Mg2 Sb4 Sr3 (space group C2/m) / r2SCAN+rVV10 / real permittivity ε′ at 633 nm 13 / absorptive part ε$_{2}$ of the complex permittivity for 633 nm light 2.9
ZrAl (space group Pbcm) / r²SCAN / real permittivity ε′ at 633 nm -0.02 / absorptive part ε$_{2}$ of the complex permittivity for 633 nm light 21
Eu1 In1 (space group P4/mmm) / r²SCAN / real permittivity ε′ at 633 nm 1.8 / absorptive part ε$_{2}$ of the complex permittivity for 633 nm light 23
La3 Pd4 Zn4 (space group C2/m) / r²SCAN / real permittivity ε′ at 633 nm -8.6 / absorptive part ε$_{2}$ of the complex permittivity for 633 nm light 12
Ag1 Ba2 Ga1 (space group R3m) / r2SCAN+rVV10 / real permittivity ε′ at 633 nm -8.0 / absorptive part ε$_{2}$ of the complex permittivity for 633 nm light 9.9
C1 Ga1 Ti2 (space group R3m) / r²SCAN / real permittivity ε′ at 633 nm 5.1 / absorptive part ε$_{2}$ of the complex permittivity for 633 nm light 18
In4 La3 Sr1 (space group P4/mmm) / r²SCAN / real permittivity ε′ at 633 nm -6.0 / absorptive part ε$_{2}$ of the complex permittivity for 633 nm light 26
B2 Nd1 Ru3 (space group P6/mmm) / r²SCAN / real permittivity ε′ at 633 nm -1.2 / absorptive part ε$_{2}$ of the complex permittivity for 633 nm light 15